Simulation summary

| Formula | Space group | Theory | Remark | Result |
|---|---|---|---|---|
| magnesium hexafluorozirconate | Fm-3m | PET-MAD-S 1.6+D3(BJ) (machine-learned potential) | - | unit cell volume (Z = 4) 505.5 Å³ |
| Ga6P3As2Sb | Cm | MACE-MPA-0+D3(BJ) (machine-learned potential) | - | unit cell volume 536.7 Å³; number of formula units Z 2; volume per atom 22.36 Å³ |
| ZnSn2HgSe4 | P2/m | PBEsol | - | unit cell volume 186.2 Å³; number of formula units Z 1; volume per atom 23.28 Å³ |
| Ti2Zr2S7Se | P3m1 | r²SCAN+D3(BJ) | - | unit cell volume 254.6 Å³; number of formula units Z 1 |
| CoPd2Hg | I4/mmm | PBEsol | - | unit cell volume (8 atoms) 118.7 Å³ |
| TiIrCuAl5 | P3m1 | TM | - | unit cell volume 121.3 Å³; number of formula units Z 1 |
| SnGeP2 | I-42d | AM05 | - | unit cell volume 355.2 Å³; number of formula units Z 4 |
| gray selenium | - | LDA | doubtful: it relaxed to a cell whose proportions differ from the given one's by over 8% | unit cell volume 69.02 Å³; number of atoms in the cell 3; volume per atom 23.01 Å³ |
| CaYRh2 | Fm-3m | LDA | - | unit cell volume (Z = 4) 294.6 Å³ |
| Li2PtSi | P6_3/mmc | r²SCAN | - | unit cell volume 121.9 Å³; number of atoms in the cell 8; volume per atom 15.24 Å³ |
| TiMoWO9 | P4mm | r²SCAN | - | unit cell volume (12 atoms) 168.7 Å³; volume per atom 14.06 Å³ |
| In4AlP2Sb3 | Cm | HSE06 | - | unit cell volume (20 atoms) 594.4 Å³ |